{"compound": "AuW5", "space_group": "Cmmm", "method": "PET-MAD-S 1.6 (machine-learned potential)", "G_VRH [GPa]": 68.20, "isotropic Young's modulus in the Voigt–Reuss–Hill (VRH) scheme [GPa]": 188.1, "Poisson's ratio (Voigt–Reuss–Hill average)": 0.379, "longitudinal sound speed in the polycrystalline material [km/s]": 4.265, "transverse elastic wave velocity in the polycrystal [km/s]": 1.881, "Debye temperature from elastic wave velocities [K]": 250.7}